DFT results

r2SCAN+rVV10 predicts that K₃OCl in Pnma has a lowest optical vibration of 41 cm⁻¹, a highest vibration at Γ, with the longitudinal shift of 350 cm⁻¹ and a frequency of K in step with its own copies of 129 cm⁻¹. r2SCAN+rVV10 predicts that Y₂PtSe₂ in R-3m has a lowest optical vibration of 61 cm⁻¹ and a highest vibration at Γ, with the longitudinal shift of 234 cm⁻¹. r2SCAN+rVV10 gives NaZnScSe₃ in Pnma a lowest optical vibration of 14 cm⁻¹, a highest vibration at Γ, with the longitudinal shift of 299 cm⁻¹, a total width of the hyperbolic ranges of 165 cm⁻¹ and a lowest polar vibration of 62 cm⁻¹. r2SCAN+rVV10 predicts that BeBrCl in C2/m has a lowest optical vibration of 62 cm⁻¹, a highest vibration at Γ, with the longitudinal shift of 648 cm⁻¹, a total width of the hyperbolic ranges of 167 cm⁻¹ and a lowest polar vibration of 464 cm⁻¹.